Computed values

* GaNH2 [#156]: HSE06 with spin-orbit coupling CBM spin splitting (HSE06) 0.000 meV, HSE06+SOC band gap 4.96 eV, spin splitting at the top of the valence band with the HSE06 hybrid functional 0.000 meV, HSE06 Rashba coefficient αR at the CBM 0.01 eV Å, αR (VBM, HSE06) 0.00 eV Å, Eg^dir − Eg (HSE06+SOC) 0.00 eV
* K2BaCdAs2 [#26]: HSE06 with spin-orbit coupling CBM spin splitting (HSE06) 0.000 meV, HSE06 Rashba coefficient αR at the CBM 0.13 eV Å, fraction of the CBM spin texture along a single axis (HSE06) 79 %, overall proportion of CBM spin polarization along one axis from HSE06 79 %
* GaPH3I3 [#146]: HSE06 with spin-orbit coupling CBM spin splitting (HSE06) 0.000 meV, HSE06+SOC band gap 2.95 eV, fraction of the valence-band-edge spin texture along a single axis (HSE06) 50 %, spin splitting at the top of the valence band with the HSE06 hybrid functional 33 meV, HSE06 Rashba coefficient αR at the CBM 0.02 eV Å, αR (VBM, HSE06) 0.37 eV Å
* AuSbS [#29]: HSE06 with spin-orbit coupling CBM spin splitting (HSE06) 47 meV, HSE06+SOC band gap 0.56 eV, spin splitting at the top of the valence band with the HSE06 hybrid functional 142 meV, Eg^dir − Eg (HSE06+SOC) 0.29 eV, ΔE_valley (VBM, HSE06) 142 meV